First-principles data

We ran PBE on hexagonal Be15 Li2 Rh2 in P-6m2 and found that its unit cell volume is 172.9 Å³, its number of atoms in the cell is 19 and its volume per atom is 9.100 Å³.
When Cu5Si in C2/m is calculated with r2SCAN, the volume of the conventional unit cell (Z = 2) is 139.0 Å³ and the volume per atom is 11.58 Å³.
We ran r2SCAN+U+rVV10 on monoclinic Cl7 Mn2 Na2 in C2/m and found that its unit cell volume (22 atoms) is 590.5 Å³.
When hexagonal Al6 Au3 Sr2 in P-62m is calculated with r2SCAN, the cell volume (Z = 1) is 234.8 Å³.
When CsRbCa2AsSb in P4mm is calculated with SevenNet-0+D3(BJ) (machine-learned potential), the unit-cell volume is 227.5 Å³, the number of atoms in the cell is 6 and the volume per atom is 37.92 Å³.
We ran SevenNet-l3i5 (machine-learned potential) on cubic Ni2 Sc1 Zr1 in Fm-3m and found that its volume of the conventional unit cell is 262.7 Å³, its number of atoms in the cell is 16 and its volume per atom is 16.42 Å³.
When L10 VIr in P4/mmm is calculated with PET-OMAD-S (machine-learned potential), the conventional cell volume (Z = 1) is 26.88 Å³.
We ran r2SCAN on monoclinic Cr4 S8 Tl1 V1 in Cm and found that its unit cell volume (28 atoms) is 520.5 Å³.
When cubic Au1 Zn2 Zr1 in Fm-3m is calculated with MACE-MPA-0 (machine-learned potential), the unit cell volume (16 atoms) is 270.3 Å³ and the volume per atom is 16.90 Å³.
When Pu2BeSi3 in Fmmm is calculated with r2SCAN, the cell volume is 886.1 Å³, the number of atoms in the cell is 48 and the volume per atom is 18.46 Å³.
When Ba2SrO3 in Immm is calculated with r2SCAN+D4, the unit cell volume (Z = 2) is 237.3 Å³.
When hexagonal Mg5 Na1 in P6/mmm is calculated with PBEsol, the unit cell volume is 159.7 Å³ and the number of atoms in the cell is 6.
When orthorhombic Mo1 Nb2 W5 in Cmcm is calculated with PBEsol, the unit cell volume is 512.8 Å³ and the number of atoms in the cell is 32.
When cubic Ho1 Pt3 in Pm-3m is calculated with PBE0, the cell volume (Z = 1) is 67.40 Å³.
We ran PBEsol on tetragonal Cu1 Ni6 Pt1 in P4/mmm and found that its unit cell volume (Z = 1) is 88.93 Å³.
We ran r2SCAN+rVV10 on orthorhombic Mg1 Sr1 Te2 in Pnma and found that its conventional cell volume is 517.3 Å³ and its number of formula units Z is 4.
We ran MACE-MPA-0 (machine-learned potential) on Fe3Co4Ni2Si3 in P-3m1 and found that its cell volume is 134.0 Å³ and its number of atoms in the cell is 12.
We ran PBE on trigonal C1 Ge3 in P3m1 and found that its cell volume V is 71.05 Å³ and its number of atoms in the cell is 4.
When rhombohedral Al5 N1 P3 Sb1 in R3m is calculated with r2SCAN, the volume of the conventional unit cell (hexagonal axes) is 597.8 Å³ and the number of atoms in the cell is 30.
We ran PBEsol on tetragonal Ge5 Si4 Sn1 in I-4m2 and found that its unit cell volume (20 atoms) is 450.8 Å³.
We ran PET-OMat-S (machine-learned potential) on trigonal C8 Mo1 Nb4 Si3 in P3m1 and found that its unit cell volume (16 atoms) is 204.2 Å³ and its volume per atom is 12.76 Å³.
When trigonal Ge1 Sn1 in P3m1 is calculated with PBEsol, the unit cell volume (6 atoms) is 173.9 Å³.
When PdCo3 in R-3m is calculated with PBE, the unit cell volume (hexagonal axes, 12 atoms) is 146.0 Å³.
We ran PBEsol on Si3GeSn2 in P3m1 and found that its cell volume V (6 atoms) is 151.1 Å³.
When orthorhombic Bi1 La1 O7 Ru2 in Imma is calculated with r2SCAN, the unit-cell volume is 563.6 Å³, the number of atoms in the cell is 44 and the volume per atom is 12.81 Å³.
We ran PBEsol on Ga2AlN3 in P3m1 and found that its volume of the unit cell (12 atoms) is 132.8 Å³.
We ran r2SCAN+rVV10 on orthorhombic Cu5 S4 Y1 in Pnma and found that its cell volume V is 668.4 Å³, its number of atoms in the cell is 40 and its volume per atom is 16.71 Å³.
We ran PBE+D3(BJ) on monoclinic S4 Sn1 Zr1 in P2/m and found that its unit-cell volume (Z = 1) is 133.8 Å³ and its volume per atom is 22.30 Å³.
We ran HISS on BaCuSn2Ge in I4mm and found that its cell volume V (10 atoms) is 246.9 Å³.
When rhombohedral LaAlO3 in R-3c is calculated with PBE, the unit cell volume (hexagonal axes) is 336.4 Å³ and the number of formula units Z is 6.
When orthorhombic O32 Pd1 Sn4 Sr23 in Cmmm is calculated with r2SCANh, the unit cell volume (120 atoms) is 2044 Å³ and the volume per atom is 17.03 Å³.
We ran SevenNet-l3i5 (machine-learned potential) on ZrGe2SiO8 in C2 and found that its unit cell volume (24 atoms) is 447.2 Å³.